| Formula | Space group | Method | Remark | Magnetic moment [μB/formula unit] |
|---|---|---|---|---|
| orthorhombic LuMoCS | Pmmn, no. 59 | DFT-PBE | - | 0.00 |
| monoclinic Na3PdCr2Se6 | C2/m, no. 12 | DFT-r2SCAN | - | 5.00 |
| monoclinic BaSb3 | C2/m, no. 12 | DFT-r2SCAN | - | 0.00 |
| monoclinic Mg5VI12 | C2/m, no. 12 | r2SCAN+U+rVV10 | - | 0.00 |
| monoclinic AgAlSeS | Cc, no. 9 | r2SCANh | - | 0.00 |
| hexagonal SbVS4 | P-6m2, no. 187 | DFT (LDA) | another spin order may be lower | 0.63 |
| orthorhombic CoGeTeO6 | Cmm2, no. 35 | r2SCAN+U | - | 0.00 |
| cubic MnIr7 | Fm-3m, no. 225 | DFT-r2SCAN | - | 0.00 |